DFT results

r²SCAN+rVV10 predicts that the Mössbauer signal from 121Sb nuclei in Na$_4$NpSb$_3$Te$_8$ (space group R$\bar{3}$m) has an isomer shift against InSb (Sb) of -7.22 mm/s, a quadrupole coupling (Sb) of -1.02 mm/s and a field gradient Vzz (Sb) of 2.34 ×10²¹ V/m².
r2SCAN gives the Mössbauer signal from 121Sb nuclei in Pd$_2$SnSb (space group Pmma) an isomer shift against InSb (Sb) of -0.09 mm/s, a quadrupole coupling (Sb) of 1.09 mm/s, a field gradient Vzz (Sb) of -2.48 ×10²¹ V/m² and a field gradient's asymmetry (Sb) of 0.86.
r2SCAN gives the Mössbauer signal from 121Sb nuclei in Sc$_6$Sn$_2$Sb (space group P$\bar{6}$2m) an isomer shift against InSb (Sb) of 1.96 mm/s, a quadrupole coupling (Sb) of 4.47 mm/s, a field gradient Vzz (Sb) of -10.2 ×10²¹ V/m² and a field gradient's asymmetry (Sb) of 0.00.
r²SCAN+rVV10 gives the Mössbauer signal from 121Sb nuclei in Ba$_2$Eu$_2$Sb$_2$O (space group I4/mmm) an isomer shift against InSb (Sb) of 1.50 mm/s, a quadrupole coupling (Sb) of 0.32 mm/s, a field gradient Vzz (Sb) of -0.74 ×10²¹ V/m² and a field gradient's asymmetry (Sb) of 0.00.
r2SCAN predicts that the Mössbauer signal from 121Sb nuclei in NiBiSb (space group Pmn2$_1$) has an isomer shift against InSb (Sb) of -0.89 mm/s, a quadrupole coupling (Sb) of -5.16 mm/s, a field gradient Vzz (Sb) of 11.8 ×10²¹ V/m² and a field gradient's asymmetry (Sb) of 0.30.
r²SCAN+rVV10 predicts that the Mössbauer signal from 121Sb nuclei in AgSbS (space group Pnma) has an isomer shift against InSb (Sb) of -1.84 mm/s, a quadrupole coupling (Sb) of -9.36 mm/s, a field gradient Vzz (Sb) of 21.3 ×10²¹ V/m² and a field gradient's asymmetry (Sb) of 0.92.
r2SCAN predicts that the Mössbauer signal from 121Sb nuclei in Mn$_3$Rh$_4$Sb (space group I4/mmm) has an isomer shift against InSb (Sb) of 3.30 mm/s, a quadrupole coupling (Sb) of -0.78 mm/s, a field gradient Vzz (Sb) of 1.78 ×10²¹ V/m² and a field gradient's asymmetry (Sb) of 0.00.
r²SCAN+rVV10 gives the Mössbauer signal from 121Sb nuclei in FrPtSb (space group P2$_1$/c) an isomer shift against InSb (Sb) of 0.47 mm/s, a quadrupole coupling (Sb) of 6.57 mm/s, a field gradient Vzz (Sb) of -15.0 ×10²¹ V/m² and a field gradient's asymmetry (Sb) of 0.40.
r²SCAN+rVV10 predicts that the 121Sb Mössbauer spectrum of Tl5SbS6 (space group C2/m) has an isomer shift against InSb (Sb) of -8.40 mm/s, a quadrupole coupling (Sb) of -0.72 mm/s, a field gradient Vzz (Sb) of 1.64 ×10²¹ V/m² and a field gradient's asymmetry (Sb) of 0.32.